DFT results

Task: estimate the HSE06 result for NaPTe₂Zr₂ (R3̄m, rhombohedral).
Answer: heat of formation -1.32 eV atom⁻¹

Task: estimate the r2SCAN+rVV10 result for CH₃NH₃AsO₂·H₂O (P2₁, monoclinic).
Answer: conduction-band effective mass 2.20 m_e

Q: What does HSE06+SOC give for electrons in CuPt-ordered As₂GaIn?
A: The S at carrier concentration 1e+18 cm⁻³ and T = 900 K is -208 μV K⁻¹ and the S at carrier concentration 1e+19 cm⁻³ and T = 900 K is -122 μV K⁻¹.

Q: What does r2SCAN+U+rVV10 give for Cl₆CrRbSn (P312, trigonal)?
A: The electron density-of-states effective mass is 11 m_e, the CB effective density of states at room temperature is 8.8e+20 cm^-3, the energy offset of the next same-spin conduction band is 0.01 eV, the effective mass of holes is 42 m_e, the hole DOS mass m_dh is 16 m_e and the effective valence band density of states (300 K) is 1.6e+21 cm^-3.